According to r²SCAN+U, Li₂EuGeS₄ (space group I4̄2m) has a minimum spin-wave velocity of 0.23 km s⁻¹.